First-principles data

## Pd2PoO4 in I41/a
r2SCAN shifted to the HSE06 gap+SOC results
computed E_onset − E_g: 0.00 eV
direct optical absorption onset E_onset at 10 μm⁻¹: 1.84 eV
absorption coefficient at 589 nm from direct transitions: 14 per μm
η_max of an ideal 0.5 μm thick solar cell (direct transitions only): 31.6 %

## Ag5LiBr6 in P3m1, #156
r2SCAN+rVV10 shifted to the HSE06 gap results
computed E_onset − E_g: 0.48 eV
direct optical absorption onset E_onset at 10 μm⁻¹: 4.42 eV
absorption coefficient at 589 nm from direct transitions: 0.00 per μm
η_max of an ideal 0.5 μm thick solar cell (direct transitions only): 10.6 %

## In2TlNaCl4 in P2/m, #10
r2SCAN+rVV10 shifted to the HSE06 gap results
computed E_onset − E_g: 0.23 eV
direct optical absorption onset E_onset at 10 μm⁻¹: 3.30 eV
absorption coefficient at 589 nm from direct transitions: 0.67 per μm
η_max of an ideal 0.5 μm thick solar cell (direct transitions only): 18.1 %

## SnBeAg2S4 in I-42m, #121
r2SCAN shifted to the HSE06 gap results
computed E_onset − E_g: 0.03 eV
direct optical absorption onset E_onset at 10 μm⁻¹: 3.19 eV
absorption coefficient at 589 nm from direct transitions: 4.1 per μm
η_max of an ideal 0.5 μm thick solar cell (direct transitions only): 30.7 %

## GaFe2Cl8 in Cm, #8
r2SCAN+U+rVV10 shifted to the HSE06 gap results
computed E_onset − E_g: 0.18 eV
direct optical absorption onset E_onset at 10 μm⁻¹: 1.55 eV
absorption coefficient at 589 nm from direct transitions: 0.00 per μm
η_max of an ideal 0.5 μm thick solar cell (direct transitions only): 17.3 %

## SnCuDy3Se7 in P63, #173
r2SCAN shifted to the HSE06 gap results
remark: 4f levels left out
computed E_onset − E_g: 0.27 eV
direct optical absorption onset E_onset at 10 μm⁻¹: 2.72 eV
absorption coefficient at 589 nm from direct transitions: 0.39 per μm
η_max of an ideal 0.5 μm thick solar cell (direct transitions only): 16.8 %

## C13H11Cl2CuN3OS in P-1, #2
r2SCAN+rVV10 shifted to the HSE06 gap results
computed E_onset − E_g: 0.18 eV
direct optical absorption onset E_onset at 10 μm⁻¹: 4.30 eV
absorption coefficient at 589 nm from direct transitions: 0.00 per μm
η_max of an ideal 0.5 μm thick solar cell (direct transitions only): 13.1 %

## ScTlS2 in R-3m, #166
r2SCAN shifted to the HSE06 gap results
computed E_onset − E_g: 1.81 eV
direct optical absorption onset E_onset at 10 μm⁻¹: 3.33 eV
absorption coefficient at 589 nm from direct transitions: 0.00 per μm
η_max of an ideal 0.5 μm thick solar cell (direct transitions only): 1.6 %

## MgKP in P4/nmm, #129
r2SCAN shifted to the HSE06 gap results
computed E_onset − E_g: 0.08 eV
direct optical absorption onset E_onset at 10 μm⁻¹: 3.41 eV
absorption coefficient at 589 nm from direct transitions: 0.00 per μm
η_max of an ideal 0.5 μm thick solar cell (direct transitions only): 10.2 %

## IrRb4O4 in C2/m, #12
r2SCAN shifted to the HSE06 gap results
computed E_onset − E_g: 0.09 eV
direct optical absorption onset E_onset at 10 μm⁻¹: 4.01 eV
absorption coefficient at 589 nm from direct transitions: 0.00 per μm
η_max of an ideal 0.5 μm thick solar cell (direct transitions only): 5.5 %

## CuLa2CsSe3S in Cmcm, #63
r2SCAN+rVV10 shifted to the HSE06 gap results
computed E_onset − E_g: 1.03 eV
direct optical absorption onset E_onset at 10 μm⁻¹: 3.25 eV
absorption coefficient at 589 nm from direct transitions: 0.33 per μm
η_max of an ideal 0.5 μm thick solar cell (direct transitions only): 9.4 %

## InNaK2Sb2 in Cmce, #64
r2SCAN+rVV10 shifted to the HSE06 gap results
computed E_onset − E_g: 0.12 eV
direct optical absorption onset E_onset at 10 μm⁻¹: 2.00 eV
absorption coefficient at 589 nm from direct transitions: 19 per μm
η_max of an ideal 0.5 μm thick solar cell (direct transitions only): 29.5 %